DFT results

Compound  Space group  Method  Result
Ba3PbSn2O9  P-3m1  r2SCAN meta-GGA  average volume per atom 15 Å3/atom
intermetallic Y<sub>6</sub>Ru<sub>4</sub>ZnCd  #123  BEEF-vdW  DOS near E<sub>F</sub> (about ±0.4 eV) 0.644 states/eV per atom
intermetallic La<sub>2</sub>IrRh<sub>3</sub>Ga<sub>4</sub>  #115  HSE06 hybrid DFT  DOS near E<sub>F</sub> (about ±0.4 eV) 0.417 states/eV per atom
TiO<sub>2</sub>(112) [I4<sub>1</sub>/amd] on Bi<sub>2</sub>OS<sub>2</sub>(001)  -  r2SCAN+rVV10 with HSE06 band edges  valence-band edge of TiO<sub>2</sub> above that of Bi<sub>2</sub>OS<sub>2</sub> -2.18 eV; conduction-band edge of TiO<sub>2</sub> above that of Bi<sub>2</sub>OS<sub>2</sub> 0.474 eV